Simulation summary

compound; symmetry; functional; result
Si3P4; P63/m; PBE+D3; cell volume V (Z = 2) 302.8 Å³
gallium antimonate; Cmmm, #65; HSE06; "conventional cell volume (Z = 2) 129.0 Å³; volume per atom 10.75 Å³"
MgZn3S4; Amm2; PBEsol; unit cell volume (16 atoms) 320.2 Å³
Sc2MoO6; P21/c, #14; r2SCAN; "cell volume V 404.6 Å³; number of formula units Z 4"
CrTaS2Se2; P3m1, #156; rev-vdW-DF2; "unit cell volume (Z = 1) 114.1 Å³; volume per atom 19.01 Å³"
NbNiRuCu; Pmmm, #47; r2SCAN; "unit-cell volume 52.80 Å³; number of formula units Z 1; volume per atom 13.20 Å³"
CoPd5Si3; I-4m2; HISS; "cell volume V 259.2 Å³; number of atoms in the cell 18"
Co2NiGa; P4/mmm; PBEsol; "volume of the conventional unit cell 44.24 Å³; number of formula units Z 1"
M'-type yttrium tantalate; -; HSE06; cell volume (Z = 2) 147.1 Å³
Bi4STe5; Cm; HSE06+D3; "volume of the unit cell 668.4 Å³; number of formula units Z 2"
Ti3RhIr2; P4/mmm; r2SCAN; "conventional cell volume 88.80 Å³; number of formula units Z 1; volume per atom 14.80 Å³"
Mn6GaGe; P4/mmm, #123; PBE; "cell volume (8 atoms) 97.60 Å³; volume per atom 12.20 Å³"